DFT results

When GaFe14Si (space group P4/mmm) is calculated with r²SCAN, the mean Bader atomic volume of iron is 11.8 Å³, the mean Bader atomic volume of gallium is 12.7 Å³ and the mean Bader atomic volume of silicon is 13.9 Å³.
When C15H10ClNO (space group P-1) is calculated with r2SCAN+rVV10, the elastic stiffness constant C44 is 7.0 GPa, the elastic stiffness constant C55 is 6.9 GPa, the elastic stiffness constant C66 is 6.7 GPa, the elastic stiffness constant C14 is 0.9 GPa, the elastic stiffness constant C15 is 0.9 GPa and the elastic stiffness constant C16 is -0.4 GPa.